{"compound": "PbNiF6", "space_group": "R-3", "method": "r2SCAN+U", "T_ord (mean field) [K]": 7.6, "TCW [K]": -16}
{"compound": "CrMo2Si", "space_group": "P4_2/mmc, tetragonal", "method": "r²SCAN", "remark": "The state that began with all its spins parallel has lost its moments, and lies 177 meV per spin above this order in r2SCAN, which is far less than parallel spins do in the model. So its spins don't follow the model, and none of these values can be relied on", "T_ord (mean field) [K]": 1800, "TCW [K]": -1500, "magnon bandwidth [meV]": 565, "largest spin-wave velocity [km s⁻¹]": 190}